Simulation summary

Compound & Symmetry & Case & Method & Result \\
\hline
Ti$_{3}$NbZn$_{8}$ & P3m1 & - & r2SCAN & nearest neighbours (Zn–Zn) 2.43 Å; nearest neighbours (Nb–Zn) 2.90 Å; nearest neighbours (Ti–Zn) 2.90 Å \\
Sr$_{2}$MgNi$_{2}$ & Immm & - & r2SCAN & electrons per atom (filled shells, Ni 3d) 9.1; band centre from the Fermi level (filled shells, Ni 3d) -1.40 eV \\
KMgP & P4/nmm & absolute temperature 300 K & r2SCAN & lattice thermal conductivity 4.7 W/(m K); isotopically pure lattice thermal conductivity 4.8 W/(m K); lattice thermal conductivity in 100 nm grains 3.5 W/(m K); lattice thermal diffusivity 3.1 mm²/s; isochoric heat capacity 1.53 MJ/(m³ K); heat capacity weighted anharmonic linewidth percent of frequency 1.4 \\
Y6PdSe3S2 & C2/m & - & r2SCAN & elastic constant (C11) 162 GPa; elastic constant (C12) 31.0 GPa; elastic constant (C13) 40.5 GPa; elastic constant (C22) 139 GPa; elastic constant (C23) 78.3 GPa; elastic constant (C33) 125 GPa \\
CaMgAg & P$\bar{6}$2m & - & r2SCAN & resistivity times mean free path along worst axis 16.4 ×10⁻¹⁶ Ω m² \\
SrMn$_{2}$(PO$_{4}$)$_{2}$ & P$\bar{1}$ & - & r²SCAN+U & theoretical band gap 3.97 eV \\
SrPd2SiP & I4mm & - & r2SCAN & absorption of a small sphere in water (400 to 700 nm) 22 μm²/μm³; absorption of a small sphere in water (700 to 1350 nm) 7.5 μm²/μm³ \\
SnSe(010) (Cmcm) on top of MgF$_{2}$(100) & - & - & r²SCAN+rVV10 with HSE06 band edges & valence offset (film less substrate) 6.94 eV; conduction offset (film less substrate) -2.21 eV \\
MgAl$_{2}$HfO$_{6}$ & P$\bar{3}$m1 & - & rev-vdW-DF2 & hole mass (harmonic mean over directions) 1.568 m_e; median energy of the optical transitions 9.849 eV \\
Sn$_{6}$PbSi$_{3}$ & R3m & constrained to the Sn$_{6}$GeSi$_{3}$ lattice & r2SCAN & lowest optical phonon at the zone centre (negative if imaginary) 18.67 cm⁻¹ \\
In$_{3}$AsP$_{2}$ & Cc & Se incorporated on the P sublattice, site at 0.38 0.42 0.13, multiplicity 4, Wyckoff letter a & HSE06 & transition level above valence band (+1/0) 1.07 eV; transition level below conduction band (+1/0) 0.00 eV \\
C$_{26}$H$_{16}$N$_{2}$S$_{2}$ & P$\bar{1}$ & - & r²SCAN+rVV10 & energy above hull 201 meV/atom; cohesive energy 5.46 eV/atom; density 1.55 g/cm³ \\
Sc$_{2}$HfInC & P4/mmm & - & r2SCAN & elastic constant (C11) 246 GPa; elastic constant (C12) 45.4 GPa; elastic constant (C13) 50.1 GPa; elastic constant (C33) 302 GPa; elastic constant (C44) 91.0 GPa; elastic constant (C66) 86.9 GPa \\
Bi$_{2}$NiPtO$_{6}$ & R3 & absolute temperature 300 K & r²SCAN+U & lattice thermal conductivity (a) 4.7 W/(m K); lattice thermal conductivity (b) 4.7 W/(m K); lattice thermal conductivity (c) 5.3 W/(m K) \\
Ba$_{3}$Pd$_{2}$As$_{2}$ & Immm & - & r²SCAN+rVV10 & field gradient Vzz (As) -9.93 ×10²¹ V/m²; field gradient's asymmetry (As) 0.67; quadrupole coupling size (As) 74.6 MHz; highest NQR line (As) 40.0 MHz \\
Ta$_{2}$V$_{3}$Cr & R$\bar{3}$m & - & r2SCAN & states at the Fermi level 0.40 per eV per atom \\